First-principles data

We ran PET-OMat-S (machine-learned potential) on In$_3$S [R$\bar{3}$m] and found that its cell volume V (hexagonal axes) is 314.9 Å³ and its number of formula units Z is 3.

When AuZn$_2$ [Fm$\bar{3}$m] is calculated with PBEsol, the cell volume V (12 atoms) is 215.2 Å³.

We ran HISS on NiAl$_2$ [Fm$\bar{3}$m] and found that its cell volume V is 177.3 Å³ and its number of formula units Z is 4.

We ran r²SCAN+U on Mg$_5$V$_3$O$_8$ [P2] and found that its cell volume V (Z = 1) is 153.4 Å³.

When ordered In$_{0.5}$Al$_{0.5}$Se$_{0.75}$Te$_{0.25}$ [Pm] is calculated with SevenNet-l3i5+D3(BJ) (machine-learned potential), the cell volume V (8 atoms) is 227.2 Å³.

We ran r2SCAN on RbKCd2P2 [P-3m1] and found that its cell volume V (6 atoms) is 173.3 Å³.

We ran r2SCAN on Li$_2$Cu$_4$TiWTe$_8$ [I$\bar{4}$m2] and found that its cell volume V (Z = 2) is 919.7 Å³.

We ran PET-OMat-S (machine-learned potential) on FeCo$_2$Pd [P4mm] and found that its cell volume V (Z = 1) is 49.33 Å³.

When Li$_2$Mn$_3$Rh$_2$O$_{10}$ [I4$_1$] is calculated with r²SCAN+U, the cell volume V (136 atoms) is 1416 Å³.

When hexagonal tungsten monocarbide [P$\bar{6}$m2] is calculated with r2SCAN, the cell volume V (2 atoms) is 20.82 Å³.

We ran r²SCAN+D3(BJ) on C$_6$H$_8$N$_{10}$O$_{10}$ [P$\bar{1}$] and found that its cell volume V is 334.8 Å³ and its number of atoms in the cell is 34.

When EuOs$_2$Si$_2$ [I4/mmm] is calculated with r2SCAN, the cell volume V (10 atoms) is 174.0 Å³.